Calculated properties

CsDyZnTe₃ (space group Cmcm, No. 63)
functional: r2SCAN+rVV10
remark: without LO-TO splitting
highest phonon wavenumber at q = 0 (without LO–TO splitting): 189 1/cm

ZnMnGa₄Se₈ (space group P4̄, No. 81), calculated at 600 K
functional: r2SCAN+rVV10
lattice thermal conductivity along the a axis: 2.9 W/m-K
lattice thermal conductivity along [010]: 2.9 W/m-K
phonon thermal conductivity parallel to c: 3.7 W/m-K

tellurium trioxide (space group C2/m, No. 12), isolated sheet, 3 monolayers
functional: r2SCAN+D3(BJ)
energy of cleavage: 0.30 J m⁻²

LaAg2BiS4 (space group P2/m), electrons
functional: r2SCAN + SOC
remark: The undoped crystal's own electrons and holes change the coefficient by 10 μV/K or more up to 10¹⁹ per cm³ at 900 K, and the second set's often at heavier doping and lower temperature too. Those values hang on the gap, and on giving electrons and holes the same relaxation time. r2SCAN usually makes a gap too narrow. HSE06 gives these bands a gap of 1.05 eV
thermopower S with 1e+18 carriers/cm³ at 300 K: -447 μV K⁻¹
thermopower S with 1e+19 carriers/cm³ at 300 K: -257 μV K⁻¹
thermopower S with 1e+20 carriers/cm³ at 300 K: -109 μV K⁻¹
thermopower S with 1e+21 carriers/cm³ at 300 K: -26 μV K⁻¹

Hf₂Pd (space group I4/mmm, No. 139)
functional: DFT (r2SCAN)
electric field gradient V_zz at Hf: 7.99 ×10²¹ V/m²
asymmetry parameter of the electric field gradient at Hf: 0.00
absolute value of the nuclear quadrupole coupling constant of hafnium: 651 MHz
highest ν_NQR(Hf): 139 MHz

MgTi₅S₁₀ (space group P1̄, No. 2)
functional: DFT (r2SCAN)
modulus of elasticity in shear: 33.9 GPa
Young's modulus E: 83.0 GPa
Poisson ratio (ν): 0.23
mass density: 3.11 g/cm^3
bulk modulus: 45.1 GPa
universal elastic anisotropy (A_U): 1.8

ErCoSi₂ (space group Cmcm, No. 63)
functional: DFT (r2SCAN)
Er 5d projected DOS at the Fermi level (states/eV per Er atom): 0.47
Co 3d projected DOS at the Fermi level (states/eV per Co atom): 0.66
Si 3p projected DOS at the Fermi level (states/eV per Si atom): 0.20

wurtz-stannite AgCd₂GaS₄
functional: r2SCANh
calculated smallest direct band-gap energy E_g,dir: 2.24 eV
measured: optical gap = 2.15 eV (orthorhombic, 300 K)

Al2SiS (space group I-42d), at 300 K
functional: DFT (r2SCAN)
a-axis κ_ph within one 100 nm crystallite: 12 W/m-K
b-axis κ_ph within one 100 nm crystallite: 12 W/m-K
intragrain lattice thermal conductivity along c for a grain size of 100 nm: 11 W/m-K

Zr₅Rh₆In (space group Immm, No. 71)
functional: DFT (r2SCAN)
mean atoms-in-molecules (AIM) basin volume for Zr: 13.2 Å^3
mean atoms-in-molecules (AIM) basin volume for Rh: 21.0 Å^3
mean atoms-in-molecules (AIM) basin volume for In: 17.9 Å^3

La₂IrGe₃ (space group P6/mmm, No. 191)
functional: DFT (r2SCAN)
imaginary part of the interband dielectric function at 0.5 eV: 31
imaginary part of the interband dielectric function at 0.75 eV: 34
imaginary part of the interband dielectric function at 1 eV: 20
imaginary part of the interband dielectric function at 1.25 eV: 17
imaginary part of the interband dielectric function at 1.5 eV: 25
imaginary part of the interband dielectric function at 2 eV: 20

tantalum metal (space group P6₃/mmc, No. 194)
functional: DFT (r2SCAN)
imaginary part of the interband dielectric function at 3 eV: 21
imaginary part of the interband dielectric function at 5 eV: 12

Ti₄ZnPN₂ (space group P6̄m2, No. 187)
functional: DFT (r2SCAN)
enthalpy of formation: -1.34 eV atom⁻¹

Ti₄Ru₇Ge₆ (space group Im3̄m, No. 229)
functional: DFT (r2SCAN)
Ge 4p PDOS per atom integrated over occupied states: 2.9
normalized first moment of the occupied Ge 4p projected density of states about E_F: -3.70 eV

Pt₂Al (space group Pnma, No. 62)
functional: DFT (r2SCAN)
phonon free energy at 50 K: 30 meV per atom
phonon free energy at 100 K: 25 meV per atom
phonon free energy at 200 K: 4 meV per atom
phonon free energy at 298 K: -28 meV per atom
phonon free energy at 600 K: -169 meV per atom
phonon free energy at 1000 K: -415 meV per atom

MnNiIr2 (space group I-4m2)
functional: DFT (r2SCAN)
modulus of the Mn atomic spin moment with SO coupling: 3.47 μB